At the r2SCAN+rVV10 level, Ba2AlSbTe5 (No. 62) shows a distance to the next valence band of 0.00 eV.

At the DFT (r2SCAN) level, RbBiF4 (No. 59) shows a distance to the next valence band of 0.00 eV.

At the DFT (r2SCAN) level, KHo(SO4)2·H2O (No. 14) shows a distance to the next valence band of 0.00 eV.

At the r2SCAN+rVV10 level, Hg(AsF6)Br (No. 1) shows a distance to the next valence band of 0.41 eV.

At the DFT (r2SCAN) level, Ba8Bi4O17 (No. 8) shows a distance to the next valence band of 0.76 eV.

According to DFT (r2SCAN), Ba(N3)Cl (No. 11) has a distance to the next valence band of 0.00 eV.

According to r2SCAN+rVV10, PbVF7 (No. 2) has a distance to the next valence band of 0.53 eV.

According to DFT (r2SCAN), Lu2Ti2O5Se2 (No. 139) has a distance to the next valence band of 0.00 eV.

According to r2SCAN+rVV10, C14H16O8S (No. 4) has a distance to the next valence band of 0.02 eV.

At the r2SCAN+rVV10 level, C8H14N4O (No. 2) shows a distance to the next valence band of 0.07 eV.

At the r2SCAN+rVV10 level, C7H6HgI2N2 (P21/c) shows a distance to the next valence band of 0.00 eV.

According to r2SCAN+rVV10, BiHgInS4 (Imma) has a distance to the next valence band of 0.01 eV.

At the r2SCAN+rVV10 level, In5AlCl8 (No. 216) shows a distance to the next valence band of 0.00 eV.

According to r2SCAN+rVV10, Li2AgI3 (No. 9) has a distance to the next valence band of 0.00 eV.

At the DFT (r2SCAN) level, BaPb2IF5 (No. 129) shows a distance to the next valence band of 0.00 eV.

According to DFT (r2SCAN), SrGa2B2O7 (No. 63) has a distance to the next valence band of 0.00 eV.

At the DFT (r2SCAN) level, Li2ZnN2H2 (No. 60) shows a distance to the next valence band of 0.23 eV.

At the DFT (r2SCAN) level, RbMgSn (No. 12) shows a distance to the next valence band of 0.18 eV.

At the r2SCAN+rVV10 level, Rb5SrNbP4 (No. 9) shows a distance to the next valence band of 0.05 eV.

According to r2SCAN+rVV10, C18H18N4O6 (No. 1) has a distance to the next valence band of 0.51 eV.

According to r2SCAN+rVV10, C20H36N4O4P2S4 (No. 2) has a distance to the next valence band of 0.22 eV.

According to DFT (r2SCAN), MgZn2CrN4 (No. 31) has a distance to the next valence band of 0.44 eV.

According to DFT (r2SCAN), Sr2Pd(OH)8 (No. 14) has a distance to the next valence band of 0.00 eV.

According to r2SCAN+rVV10, SnCl4·3H2O (No. 14) has a distance to the next valence band of 0.00 eV.

According to r2SCAN+rVV10, (NH4)2S (No. 225) has a distance to the next valence band of 0.00 eV.

At the r2SCAN+rVV10 level, C4SBr4 (No. 7) shows a distance to the next valence band of 0.00 eV.

At the r2SCAN+rVV10 level, C14H9Cl2N3O3S (No. 2) shows a distance to the next valence band of 0.02 eV.

At the r2SCAN+rVV10 level, WMo2Se2S4 (No. 187) shows a distance to the next valence band of 0.21 eV.

According to DFT (r2SCAN), SrCaAl2Si2N6 (No. 1) has a distance to the next valence band of 0.66 eV.

At the r2SCAN+rVV10 level, SiH2Br6 (No. 15) shows a distance to the next valence band of 0.00 eV.

According to DFT (r2SCAN), LiBaAlP2 (C2/m) has a distance to the next valence band of 0.03 eV.

According to DFT (r2SCAN), BaLa7Mg5Nb3O24 (No. 1) has a distance to the next valence band of 0.11 eV.